Computed values

Formula & Space group & Functional & Remark & Result \\
\hline
KCl2F & R3m & r²SCAN+rVV10 & - & unit cell volume (hexagonal axes) 327.5 Å³; number of formula units Z 3 \\
BaPtZnGa & R3m & PET-MAD-S 1.6 (machine-learned potential) & - & unit cell volume (hexagonal axes) 293.7 Å³; number of formula units Z 3 \\
YBiGa2O6 & R3 & SevenNet-0+D3(BJ) (machine-learned potential) & - & unit cell volume (hexagonal axes, Z = 3) 353.4 Å³ \\
FrPtH2 & Cmcm & r²SCAN+D3(BJ) & - & unit cell volume (Z = 4) 360.1 Å³; volume per atom 22.51 Å³ \\
AgAl7 & Fm-3m & PET-OMat-S (machine-learned potential) & - & unit cell volume (Z = 4) 532.0 Å³; volume per atom 16.62 Å³ \\
VPd2Zn & Fmmm & DFT (PBEsol) & - & unit cell volume 222.1 Å³; number of atoms in the cell 16 \\
Y3SiN2 & Pmmn & r²SCAN+rVV10 & - & unit cell volume 419.8 Å³; number of formula units Z 4 \\
dicalcium cuprate & Immm & r²SCAN+D4 & - & unit cell volume 147.6 Å³; number of formula units Z 2; volume per atom 12.30 Å³ \\
RhGa2 & Fm-3m & DFT (PBEsol) & - & unit cell volume 198.3 Å³; number of atoms in the cell 12; volume per atom 16.52 Å³ \\
CuMn2F6 & P2_1/c & r²SCAN+U & - & unit cell volume 412.9 Å³; number of formula units Z 4; volume per atom 11.47 Å³ \\
Ba2Y2AsP & Imma & r²SCAN+rVV10 & - & unit cell volume 859.9 Å³; number of atoms in the cell 24 \\
La4PtSe2S & P2/m & r²SCAN+rVV10 & - & unit cell volume 220.3 Å³; number of formula units Z 1 \\
NbAg2 & Immm & r2SCAN meta-GGA & - & unit cell volume 103.2 Å³; number of atoms in the cell 6 \\
strontium hexaboride & Pm-3m & vdW-DF-cx & - & unit cell volume 73.43 Å³; number of formula units Z 1; volume per atom 10.49 Å³ \\
CdI2-type zirconium diselenide & - & BLYP & it relaxed far from the starting structure & unit cell volume (Z = 1) 148.4 Å³ \\
BaNi2Ge & Pnma & r2SCAN meta-GGA & - & unit cell volume 303.2 Å³; number of atoms in the cell 16 \\
Cs2Cu2Sb2Se5 & P-1 & r²SCAN+rVV10 & - & unit cell volume (22 atoms) 663.7 Å³ \\
La2CoGaO6 & R-3 & r²SCAN+rVV10 & - & unit cell volume (hexagonal axes) 338.4 Å³; number of formula units Z 3 \\
TiVC2 & Pmmn & r2SCAN meta-GGA & - & unit cell volume (Z = 2) 75.84 Å³ \\
CaSc2Pt3 & P4/mmm & r2SCAN meta-GGA & - & unit cell volume 112.9 Å³; number of formula units Z 1; volume per atom 18.82 Å³ \\
tungsten tetraboride & P6_3/mmc & r²SCAN+rVV10 & - & unit cell volume (Z = 2) 82.30 Å³ \\
Cs3Ca2US6 & C2/m & r²SCAN+rVV10 & - & unit cell volume 700.1 Å³; number of atoms in the cell 24 \\
SnPb2CGe2 & P3m1 & DFT (PBE) & - & unit cell volume 154.1 Å³; number of formula units Z 1 \\
CsLuS2 & R-3m & r2SCAN meta-GGA & - & unit cell volume (hexagonal axes) 334.9 Å³; number of formula units Z 3 \\